With r²SCAN+rVV10, we obtain for SiSe2 in I-42d a cell volume of 306.8 Å³, a number of formula units Z of 4 and a volume per atom of 25.57 Å³.